Calculated properties

* Zn6Al3GaO12 (Pm): DFT (PBE) volume of the conventional unit cell (22 atoms) 243.7 Å³
* SnSiO4 (#150): rigid-ion Morse (force field) volume of the conventional unit cell (12 atoms) 243.0 Å³
* TlSeS (#5): r²SCAN+rVV10 volume of the conventional unit cell (Z = 4) 321.4 Å³, volume per atom 26.78 Å³
* copper zinc selenide (Cu5ZnSe) (#123): r²SCAN+rVV10 volume of the conventional unit cell 94.09 Å³, number of formula units Z 1
* intermetallic Zr4Zn2InGa (#65): DFT (PBEsol) volume of the conventional unit cell 300.4 Å³, number of atoms in the cell 16, volume per atom 18.78 Å³
* anatase (TiO2): r²SCAN+rVV10 volume of the conventional unit cell (12 atoms) 135.8 Å³, volume per atom 11.32 Å³
* InAl2PSb2 (#8): DFT (PBEsol) volume of the conventional unit cell 330.4 Å³, number of atoms in the cell 12
* rhombohedral Sb: MS2 volume of the conventional unit cell (hexagonal axes) 176.0 Å³, number of atoms in the cell 6, volume per atom 29.33 Å³
* zirconium niobium aluminum carbide (Zr3NbAl2C2) (#156): PET-OMAD-S (machine-learned potential) volume of the conventional unit cell (Z = 1) 129.5 Å³
* Nb4Mo (P-1): DFT (PBEsol) volume of the conventional unit cell (5 atoms) 85.05 Å³, volume per atom 17.01 Å³
* scandium germanide (Sc5Ge3) (#193): DFT (PBE) volume of the conventional unit cell (Z = 2) 324.6 Å³
* intermetallic Ti3Zr3VBi2 (#189): r²SCAN+SOC volume of the conventional unit cell (9 atoms) 187.4 Å³
* La3AgN3 (P4/mmm): vdW-DF-C09 volume of the conventional unit cell 127.7 Å³, number of atoms in the cell 7
* intermetallic TiMoPtNi (#47): DFT (LDA) volume of the conventional unit cell 54.03 Å³, number of atoms in the cell 4, volume per atom 13.51 Å³
* Ag2In2TeS3 (#5): r²SCAN+rVV10 volume of the conventional unit cell 420.5 Å³, number of atoms in the cell 16
* sodium tantalum niobium oxide (Na2TaNbO6) (#25): SevenNet-l3i5 (machine-learned potential) volume of the conventional unit cell (10 atoms) 128.6 Å³
* strontium magnesium silicide (Sr11Mg2Si10) (#12): DFT (r2SCAN) volume of the conventional unit cell (Z = 2) 1289 Å³
* silver lead indium sulfide (AgPbInS3) (#8): PET-OMat-S (machine-learned potential) volume of the conventional unit cell 336.6 Å³, number of formula units Z 2, volume per atom 28.05 Å³
* cesium ytterbium chloride (Cs2YbCl4) (#139): DFT (r2SCAN) volume of the conventional unit cell 501.1 Å³, number of formula units Z 2
* hafnium tantalum antimonide (Hf3TaSb4) (#146): DFT (PBEsol) volume of the conventional unit cell (hexagonal axes, Z = 3) 502.1 Å³
* CdAl4Sb4S (#160): r²SCAN+rVV10 volume of the conventional unit cell (hexagonal axes) 850.8 Å³, number of formula units Z 3, volume per atom 28.36 Å³
* intermetallic TiLi2 (#191): DFT (LDA) volume of the conventional unit cell (3 atoms) 46.38 Å³
* SrPo (Fm-3m): DFT (PBEsol) volume of the conventional unit cell (8 atoms) 308.8 Å³
* AlB2-type MnB2: DFT (r2SCAN) volume of the conventional unit cell 23.67 Å³, number of atoms in the cell 3, volume per atom 7.890 Å³
* NaVB2O6 (Cmc21): DFT (r2SCAN) volume of the conventional unit cell 603.6 Å³, number of atoms in the cell 40
* bcc Au: SCAN volume of the conventional unit cell 34.22 Å³, number of atoms in the cell 2
* Pb3S2Se (#164): DFT (LDA) volume of the conventional unit cell 154.3 Å³, number of formula units Z 1, volume per atom 25.72 Å³
* intermetallic Ta2AgAl (#139): DFT (PBEsol) volume of the conventional unit cell (8 atoms) 133.0 Å³, volume per atom 16.63 Å³
* zircon-type ScAsO4 (I41/amd): DFT (r2SCAN) volume of the conventional unit cell (24 atoms) 276.7 Å³, volume per atom 11.53 Å³
* intermetallic NiCu8In5 (#38): DFT (r2SCAN) volume of the conventional unit cell (Z = 2) 418.2 Å³
* cesium calcium phosphide (CsCaP) (#129): DFT (r2SCAN) volume of the conventional unit cell 210.1 Å³, number of atoms in the cell 6
* Fr2AgYBr2Cl4 (#139): PET-MAD-S 1.6 (machine-learned potential) volume of the conventional unit cell (20 atoms) 656.6 Å³